Computed values

Crystal, Symmetry, Case, Functional, Remark, Net moment [μB/atom]
HfV4In, F-43m, -, r2SCAN, -, 0.00
Mn2Fe3Pt3, R3m, at 6 GPa, PBEsol, -, 0.00
Ag2CuY8, C2/m, -, r2SCAN, -, 0.06
TeO2, P42/mnm, -, r2SCAN+rVV10, -, 0.00
Mn2YGe2, I4/mmm, -, r2SCAN, -, 0.00
W2TeS3, P3m1, -, r2SCAN+rVV10, -, 0.00
CoCuSe2, P-4m2, -, rVV10, not the ground state, 0.51
NaHS4, P-1, -, r2SCAN+rVV10, -, 0.00